DFT results

Within HSE06, K3Sr2UO6 (C2/m) is found to have a largest absolute integrated magnetization in any U atomic sphere of 0.89 μ_B.
Within HSE06, antisite Se on the Mo sublattice (Se_Mo) in 2H-MoSe2 (remark: further charges may be stable) is found to have a trap level E_t − E_v (0/-) of 0.73 eV and a trap depth E_c − E_t (0/-) of 0.68 eV.
The (001) surface of InTe2Se (P21/m) (ending in Te over Te and In) was studied in r²SCAN+rVV10, where its cleavage energy per unit area equals 25.9 meV Å⁻² and its directionally averaged tensile surface stress equals 0.1 N/m.
Within r²SCAN, InGaBAlP4 (Pm) (-3.6% uniaxial strain along [001]) is found to have a frequency of the lowest Γ-point optical mode (negative values denote imaginary frequencies) of 67.80 1/cm.